DyIr2Si2 (P4/nmm) was studied in r2SCAN (remark: 4f levels left out), where its energy above the convex hull equals 29 meV atom⁻¹, its density of states at the Fermi energy equals 0.43 per eV per atom, its bare linear specific-heat coefficient γ_b equals 5.10 mJ/(mol K²), its density equals 12.13 g cm⁻³ and its formation energy with SOC equals -1.149 eV per atom.
Within r2SCAN, ordered SrPd2Sb0.5As1.5 (P-4m2) is found to have an energy above the convex hull of 40 meV atom⁻¹, an atomisation energy per atom of 3.92 eV per atom, a density of states at the Fermi energy of 0.46 per eV per atom, a bare linear specific-heat coefficient γ_b of 5.40 mJ/(mol K²), a density of 7.56 g cm⁻³ and a formation energy with SOC of -0.803 eV per atom.
FePdPtAg (P4mm) was studied in r2SCAN, where its energy above the convex hull equals 33 meV atom⁻¹, its atomisation energy per atom equals 4.51 eV per atom, its density of states at the Fermi energy equals 0.46 per eV per atom, its bare linear specific-heat coefficient γ_b equals 4.32 mJ/(mol K²), its density equals 12.78 g cm⁻³ and its formation energy with SOC equals -0.165 eV per atom.
Within r2SCAN, La2NiRh (Fm-3m) is found to have an energy above the convex hull of 104 meV atom⁻¹, an atomisation energy per atom of 4.93 eV per atom, a density of states at the Fermi energy of 0.54 per eV per atom, a bare linear specific-heat coefficient γ_b of 5.08 mJ/(mol K²) and a density of 8.11 g cm⁻³.
Within r2SCAN, CaLa2Co4Ga2 (C2/m) is found to have an energy above the convex hull of 115 meV atom⁻¹, an atomisation energy per atom of 4.05 eV per atom, a density of states at the Fermi energy of 0.44 per eV per atom, a bare linear specific-heat coefficient γ_b of 9.27 mJ/(mol K²) and a density of 6.42 g cm⁻³.
Within r2SCAN, Ti4PtC2 (Cmcm) is found to have an energy above the convex hull of 54 meV atom⁻¹, an atomisation energy per atom of 6.57 eV per atom, a density of states at the Fermi energy of 0.45 per eV per atom, a bare linear specific-heat coefficient γ_b of 7.42 mJ/(mol K²), a density of 7.45 g cm⁻³ and a formation energy with SOC of -0.908 eV per atom.
CeRuIn2 (Cmcm) was studied in r2SCAN, where its energy above the convex hull equals 0.0 meV atom⁻¹, its atomisation energy per atom equals 4.34 eV per atom, its density of states at the Fermi energy equals 0.54 per eV per atom, its bare linear specific-heat coefficient γ_b equals 5.04 mJ/(mol K²) and its density equals 8.70 g cm⁻³.
Sc8AgTe3 (Pm) was studied in r2SCAN, where its energy above the convex hull equals 6 meV atom⁻¹, its atomisation energy per atom equals 4.23 eV per atom, its density of states at the Fermi energy equals 0.89 per eV per atom, its bare linear specific-heat coefficient γ_b equals 25.3 mJ/(mol K²), its density equals 4.98 g cm⁻³ and its formation energy with SOC equals -0.732 eV per atom.
Ca3Ag4In7 (C2/m) was studied in r2SCAN, where its energy above the convex hull equals 36 meV atom⁻¹, its atomisation energy per atom equals 2.83 eV per atom, its density of states at the Fermi energy equals 0.38 per eV per atom, its bare linear specific-heat coefficient γ_b equals 12.3 mJ/(mol K²) and its density equals 6.69 g cm⁻³.
YMg2Rh4Sn (R-3m) was studied in r2SCAN, where its energy above the convex hull equals 14 meV atom⁻¹, its atomisation energy per atom equals 4.77 eV per atom, its density of states at the Fermi energy equals 0.25 per eV per atom, its bare linear specific-heat coefficient γ_b equals 4.72 mJ/(mol K²), its density equals 8.43 g cm⁻³ and its formation energy with SOC equals -0.698 eV per atom.
Pd6AuAs (C2/m) was studied in r2SCAN, where its energy above the convex hull equals 50 meV atom⁻¹, its atomisation energy per atom equals 4.04 eV per atom, its density of states at the Fermi energy equals 0.53 per eV per atom, its bare linear specific-heat coefficient γ_b equals 10.00 mJ/(mol K²), its density equals 12.26 g cm⁻³ and its formation energy with SOC equals -0.183 eV per atom.
MnPd3Al (Cmcm) was studied in r2SCAN, where its energy above the convex hull equals 60 meV atom⁻¹, its atomisation energy per atom equals 4.48 eV per atom, its density of states at the Fermi energy equals 0.40 per eV per atom, its bare linear specific-heat coefficient γ_b equals 4.65 mJ/(mol K²) and its density equals 9.13 g cm⁻³.